Compound & Space group & System & Functional & Remark & Result & experimental value \\
\hline
SrMgCo$_{2}$Si$_{2}$ & P$\bar{3}$m1, no. 164 & - & r2SCAN & - & lowest Γ-point phonon frequency excluding acoustic modes (imaginary reported as negative) 105.7 cm^-1 & - \\
Ag2HgSiS3Se & Cm & - & SOGGA & - & lowest Γ-point phonon frequency excluding acoustic modes (imaginary reported as negative) 17.60 cm^-1 & - \\
CaLa$_{2}$VO$_{6}$ & R$\bar{3}$, no. 148 & - & PET-OMat-S (machine-learned potential) & - & lowest Γ-point phonon frequency excluding acoustic modes (imaginary reported as negative) 39.58 cm^-1 & - \\
Zr$_{2}$MoCu & P4/mmm, no. 123 & - & MACE-MPA-0 (machine-learned potential) & - & lowest Γ-point phonon frequency excluding acoustic modes (imaginary reported as negative) 79.94 cm^-1 & - \\
TaNi & P4/nmm & - & EAM (force field) & - & lowest Γ-point phonon frequency excluding acoustic modes (imaginary reported as negative) 109.4 cm^-1 & - \\
ZrNbFe$_{2}$ & P4/mmm, no. 123 & - & PBEsol & - & lowest Γ-point phonon frequency excluding acoustic modes (imaginary reported as negative) 105.5 cm^-1 & - \\
orthorhombic MoB & - & - & PBEsol & - & lowest Γ-point phonon frequency excluding acoustic modes (imaginary reported as negative) 205.2 cm^-1 & - \\
NbSi & Cmcm, no. 63 & - & PET-OMAD-S (machine-learned potential) & - & lowest Γ-point phonon frequency excluding acoustic modes (imaginary reported as negative) 154.8 cm^-1 & - \\
Zr$_{3}$Pd$_{4}$Sb$_{4}$ & I$\bar{4}$2m, no. 121 & - & HSE06 & - & lowest Γ-point phonon frequency excluding acoustic modes (imaginary reported as negative) 94.24 cm^-1 & - \\
CsHO & Cmc2$_{1}$, no. 36 & ε$_{biax}$ = +1.5% in the (001) plane & LDA & - & lowest Γ-point phonon frequency excluding acoustic modes (imaginary reported as negative) 72.29 cm^-1 & - \\
Y$_{2}$PtNi & P4/mmm, no. 123 & - & HSE06 & - & lowest Γ-point phonon frequency excluding acoustic modes (imaginary reported as negative) 83.89 cm^-1 & - \\
ZrMo$_{2}$Se$_{8}$ & P$\bar{3}$m1, no. 164 & - & optB88-vdW & - & lowest Γ-point phonon frequency excluding acoustic modes (imaginary reported as negative) -28.35 cm^-1 & - \\
LaGaAl & P6$_{3}$/mmc, no. 194 & - & r2SCAN & - & lowest Γ-point phonon frequency excluding acoustic modes (imaginary reported as negative) 62.86 cm^-1 & - \\
InAuCu2Sn8 & I4/mmm & - & HSE06 & - & lowest Γ-point phonon frequency excluding acoustic modes (imaginary reported as negative) 33.97 cm^-1 & - \\
Mg$_{2}$Hf$_{2}$Ti & I4/mmm, no. 139 & - & r2SCAN & - & lowest Γ-point phonon frequency excluding acoustic modes (imaginary reported as negative) 73.96 cm^-1 & - \\
KAuO2 & Cmcm & -1.5% biaxial strain in the (001) plane & PBEsol & - & lowest Γ-point phonon frequency excluding acoustic modes (imaginary reported as negative) 82.09 cm^-1; mean high-frequency relative permittivity 3.643; orientationally averaged refractive index in the long-wavelength limit 1.909 & - \\
Mg$_{2}$Y$_{3}$Sc & P4/mmm, no. 123 & under uniaxial strain of -3% in the [100] direction & PBEsol & - & lowest Γ-point phonon frequency excluding acoustic modes (imaginary reported as negative) 66.40 cm^-1 & - \\
V$_{6}$Mo & R$\bar{3}$, no. 148 & ε$_{biax}$ = -3% in the (0001) plane & MACE-MPA-0 (machine-learned potential) & - & lowest Γ-point phonon frequency excluding acoustic modes (imaginary reported as negative) 161.8 cm^-1 & - \\
ZnTl$_{2}$SnSb$_{4}$ & I$\bar{4}$2m, no. 121 & - & MACE-MPA-0 (machine-learned potential) & - & lowest Γ-point phonon frequency excluding acoustic modes (imaginary reported as negative) 34.96 cm^-1 & - \\
PbGeCl2I2 & P-1 & - & rVV10 & - & lowest Γ-point phonon frequency excluding acoustic modes (imaginary reported as negative) 28.76 cm^-1 & - \\
TiCo$_{3}$Al$_{5}$ & Imm2, no. 44 & - & SevenNet-l3i5 (machine-learned potential) & doubtful: it relaxed to a cell whose proportions differ from the given one's by over 8% & lowest Γ-point phonon frequency excluding acoustic modes (imaginary reported as negative) 87.98 cm^-1 & - \\
barium hexafluorostannate & Fm-3m & -0.8% biaxial strain parallel to (001) & HSE06 & - & lowest Γ-point phonon frequency excluding acoustic modes (imaginary reported as negative) -33.94 cm^-1 & - \\
ZnCu2GeTeSe3 & Cm & - & PBEsol & - & lowest Γ-point phonon frequency excluding acoustic modes (imaginary reported as negative) 56.48 cm^-1 & - \\
ordered Hf$_{0.5}$Zr$_{0.5}$O$_{2}$ & P$\bar{4}$m2, no. 115 & 2.5 GPa & PBEsol & - & lowest Γ-point phonon frequency excluding acoustic modes (imaginary reported as negative) 111.9 cm^-1; mean high-frequency relative permittivity 5.380; average κ$_{L}$ at 300 K 4.990 W/mK; phonon thermal conductivity perpendicular to the c-axis at 300 K 5.478 W/mK; κ$_{L}$,c(300 K) 4.015 W/mK; average κ$_{L}$ at 300 K (isotopically pure) 4.999 W/mK & - \\
spinel Si$_{3}$N$_{4}$ & - & - & r²SCAN+D3(BJ) & - & lowest Γ-point phonon frequency excluding acoustic modes (imaginary reported as negative) 322.3 cm^-1; mean high-frequency relative permittivity 4.879; orientationally averaged refractive index in the long-wavelength limit 2.209; birefringence Δn (n$_{e}$ − n$_{o}$) 0.000 & Si3N4 (amorphous): electronic permittivity 4.2; Si3N4 (amorphous, noncrystalline): refractive index 2.022 (at 619.9 nm) \\
ordered In$_{0.25}$Al$_{0.75}$P$_{0.5}$Sb$_{0.5}$ & Cm, no. 8 & +2.25% [010]/[001] shear strain & HSE06 & - & lowest Γ-point phonon frequency excluding acoustic modes (imaginary reported as negative) 49.53 cm^-1 & - \\
CdBe$_{3}$S$_{3}$Se & Pmm2, no. 25 & - & r2SCAN & - & lowest Γ-point phonon frequency excluding acoustic modes (imaginary reported as negative) 68.20 cm^-1; mean high-frequency relative permittivity 5.341; orientationally averaged refractive index in the long-wavelength limit 2.311 & - \\
Li$_{2}$CdPbBr$_{6}$ & R3, no. 146 & - & PET-OMat-S (machine-learned potential) & - & lowest Γ-point phonon frequency excluding acoustic modes (imaginary reported as negative) 44.44 cm^-1 & - \\
TiV$_{2}$Ga$_{3}$ & Cmmm, no. 65 & under uniaxial strain of +2.4% in the [010] direction & HSE06 & - & lowest Γ-point phonon frequency excluding acoustic modes (imaginary reported as negative) 174.2 cm^-1 & - \\
Hf6GaAl & P-6m2 & - & MACE-MPA-0 (machine-learned potential) & - & lowest Γ-point phonon frequency excluding acoustic modes (imaginary reported as negative) 50.25 cm^-1 & - \\
Ti$_{4}$Ga$_{3}$ & P6/mmm, no. 191 & - & PBEsol & - & lowest Γ-point phonon frequency excluding acoustic modes (imaginary reported as negative) 126.6 cm^-1 & - \\
TiIrRuSn & I-4m2 & - & LDA & - & lowest Γ-point phonon frequency excluding acoustic modes (imaginary reported as negative) 132.4 cm^-1 & - \\